DFT results

| Crystal | Symmetry | Case | Functional | Result | experiment |
|---|---|---|---|---|---|
| Fr2MnBr5 | I4mm | - | r2SCAN+U+rVV10 | ΔEf -1.5 eV atom⁻¹ | - |
| Y₂GeRuO₈ | C2 | - | DFT-r2SCAN | net magnetization 0.0 Bohr magnetons per atom | - |
| double perovskite Eu₂HoTaO₆ | - | Eu_Ho–Ho_Eu double antisite, charge: 0 | DFT-r2SCAN | E_f (close antisite pair) 1.42 eV | - |
| Sc₄CoAu₃ | P4/mmm | - | r2SCAN + spin-orbit coupling | Co orbital moment for magnetization along the c axis 0.048 μ_B; orbital magnetic moment of cobalt with spins along the a axis 0.054 μ_B | - |
| CaBi2 | C2/m | - | HSE06, intrinsic part, bands filled at 300 K | σSH (HSE06) 342 ħ/e S/cm; collinear spin Hall conductivity from HSE06 with spins parallel to the spin current 246 ħ/e S/cm | - |
| Hf₄Mn₃Co | P2/m | - | DFT-r2SCAN | density 11.3 g cm⁻³ | - |
| α-ZnP₂O₆ | - | Hᵢ defect, defect formation energy minimized over growth conditions | r2SCAN with HSE06 band edges | formation energy (EF = Eg/2) 1.19 eV | - |
| monoclinic Ga₂O₃ | - | (F_O + C_O) complex | DFT-HSE06 | binding energy (Fermi energy at mid-gap, isolated defects minus complex) -0.71 eV; binding energy (Fermi energy at the conduction band edge, isolated defects minus complex) 1.50 eV; binding energy (neutral pair from neutral constituents, isolated defects minus complex) 1.09 eV | - |
| Ir4Sb4TeS3 | R3 | on the lattice of Ir4Bi4TeS3 | DFT-PBEsol | photon energy at which the absorption coefficient reaches 10 μm⁻¹ 1.552 eV; R at 589 nm 52.31 %; index of refraction n for 589 nm light 5.330; k at 589 nm 2.153; index of refraction n for 193 nm light 1.538; k at 193 nm 2.428 | - |
| RbCuAsCl₆ | C2 | - | r2SCAN+U+rVV10 | energy above hull (E_hull) 84 meV atom⁻¹; density 2.84 g cm⁻³ | - |
| BaBe₂Si₂O₇ | Pmn2₁ | Ni_Be defect, defect formation energy minimized over growth conditions | r2SCAN with HSE06 band edges | formation energy in the 0 charge state with the Fermi level at the valence band maximum 1.09 eV; formation energy in the -1 charge state with the Fermi level at the valence band maximum 6.11 eV; formation energy in the -2 charge state with the Fermi level at the valence band maximum 12.04 eV; formation energy in the -3 charge state with the Fermi level at the valence band maximum 19.71 eV | - |
| Ag₅Br₅F₂ | C2/m | - | DFT-r2SCAN | net magnetization 0.0 Bohr magnetons per atom | - |
| AuZr₂S₄ | Fd-3m | - | DFT-r2SCAN | ωp 2.88 eV; Fermi-surface rms average of vF 3.79 ×10⁵ m/s; figure of merit ρ0λ 23.6 ×10⁻¹⁶ Ω m² | - |
| Ni₂VO₃(PO₄) | Cm | - | r2SCAN+U shifted to the HSE06 gap | direct-transition absorption onset at α = 1 × 10⁴ cm⁻¹ 3.80 eV; theoretical excess of the optical onset over the energy gap 0.14 eV; direct-transition absorption onset at α = 10 × 10⁴ cm⁻¹ 3.88 eV; 589 nm absorption coefficient due to k-conserving transitions 0.00 per μm; theoretical maximum power conversion efficiency of a 0.5 μm thick solar cell from direct absorption 0.2 % | - |
| ScCuGe | P6₃/mmc | - | DFT-r2SCAN | ΔEf -0.7 eV atom⁻¹ | - |
| BaCuPS4 | I-4 | - | r2SCAN+rVV10 shifted to the HSE06 gap | real part of the refractive index at 589 nm with the electric field perpendicular to c 2.48; refractive index at 589 nm for light polarized along c 2.25 | - |
| SrIrPtAl₂ | P4/nmm | - | DFT-r2SCAN | Fermi-level DOS projected onto Sr 4d orbitals (per eV per Sr atom) 0.32; Fermi-level DOS projected onto Ir 5d orbitals (per eV per Ir atom) 0.25; Fermi-level DOS projected onto Pt 5d orbitals (per eV per Pt atom) 0.20; Fermi-level DOS projected onto Al 3p orbitals (per eV per Al atom) 0.39 | - |
| Ca₃Rh | C2/m | - | vdW-DF-cx | net magnetization 0.0 Bohr magnetons per atom | - |
| BaCuZn₂ | Cmcm | - | DFT-r2SCAN | K0 46 GPa | - |
| FeCo₂AlC | P4/mmm | - | PBEsol+DMFT | theoretical bandgap energy 0.0 eV | - |
| Sc(OH)2Cl | P21/m | - | r2SCAN+rVV10 | effective hole mass for density of states calculations 2.6 m0; Nv at 300 K 1e+20 cm^-3; E(VB) − E(VB−1) 0.04 eV | - |
| Ga₂(HPO₃)₃·4H₂O | P2₁ | - | DFT-r2SCAN | E(VB) − E(VB−1) 0.00 eV | - |
| LuInC₃N₆ | R3 | - | DFT (LDA) | harmonic mean of the directional hole effective masses 1.468 m0 | - |
| kotulskite (PdTe) | P63/mmc | -1.2% biaxial strain in the (10-10) plane | DFT-r2SCAN | c 5.667 angstrom; density 9.010 g cm⁻³; average nearest-neighbor distance 2.792 angstrom; distance from tellurium to the closest atom in its first coordination shell 2.792 angstrom; longest center-to-vertex distance in the Te coordination polyhedron 2.831 angstrom; ε⊥ (normal to the (10-10) plane) 1.629 % | unstrained PdTe (NiAs type, P63/mmc): a = 4.152, c = 5.672 Å (298 K); unstrained PdTe (kotulskite, nickeline type, P63/mmc): density 9.18 g/cm³ |